First-principles data

CuLiO in I4/mmm, No. 139 by r2SCAN+U => total magnetic moment 0.00 μB per formula unit
Sn3TlSrRb3 in Cmc21, No. 36 by r2SCAN => net moment per formula unit 0.00 μB
SnVS4 in C2/m, No. 12 by PBE+D3(BJ) (remark: another spin order may be lower) => magnetic moment 0.70 μB/formula unit
Co6Pt2H in P-3m1 by r2SCAN => magnetic moment 11.91 μB/formula unit
TiO2(CO2) in R-3m by r2SCAN+rVV10 => total spin moment 0.00 μB/formula unit
Ca3Si2P2N8 in P-4 by r2SCAN => net moment 0.00 μB/formula unit
Co6Ti2Ta in C222, No. 21 by r2SCAN (remark: another spin order may be lower) => magnetic moment 5.17 μB per formula unit
PdCoSrAs2 in I-4m2, No. 119 by r2SCAN => net moment 0.00 μB/formula unit